{"compound": "Y4SiSbSe2", "space_group": "P2/m, No. 10", "method": "r2SCAN+rVV10", "elastic constant C44 [GPa]": 60.5, "elastic constant C55 [GPa]": 59.5, "elastic constant C66 [GPa]": 49.6, "elastic constant C15 [GPa]": -18.6, "elastic constant C25 [GPa]": 17.3, "elastic constant C35 [GPa]": 1.6}
{"compound": "Y2CrN4", "space_group": "P21/m, No. 11", "method": "r2SCAN", "remark": "elastically unstable", "elastic constant C46 [GPa]": -26.8}